Simulation summary

With HSE06+SOC, we obtain for positive charge carriers (holes) in cubic Ag3TaS4 (space group P-43m) a peak thermoelectric power factor per relaxation time at 300 K of 17 ×10¹⁰ W/(m K² s), a peak thermoelectric power factor per relaxation time at 600 K of 42 ×10¹⁰ W/(m K² s) and a peak thermoelectric power factor per relaxation time at 900 K of 61 ×10¹⁰ W/(m K² s).